Calculated properties

When cubic Pd2In3Ga in Pn-3m is calculated with PBEsol, the unit cell volume is 245.6 Å³ and the number of formula units Z is 2.

We ran MACE-MPA-0 (machine-learned potential) on CsCl-type ScCu and found that its cell volume V (Z = 1) is 34.68 Å³ and its volume per atom is 17.34 Å³.

We ran SevenNet-0 (machine-learned potential) on orthorhombic YAlO3 in Imma and found that its unit cell volume is 208.8 Å³, its number of formula units Z is 4 and its volume per atom is 10.44 Å³.

When Pb2BiO2(PO4) in Pnma is calculated with r2SCAN, the cell volume V is 652.4 Å³ and the number of formula units Z is 4.

We ran HSE06 on tetragonal Ca2AlO3Cl in P4/nmm and found that its cell volume V is 200.1 Å³ and its number of formula units Z is 2.

We ran PET-OMat-S (machine-learned potential) on face-centered cubic K and found that its volume of the unit cell (4 atoms) is 294.4 Å³.

We ran r2SCAN+rVV10 on rhombohedral KTlSr2Br6 in R3 and found that its unit-cell volume (hexagonal axes) is 1136 Å³ and its number of atoms in the cell is 30.

We ran r2SCAN+D3(BJ) on trigonal Hf2TiS6 in P-3m1 and found that its unit cell volume is 190.6 Å³ and its number of formula units Z is 1.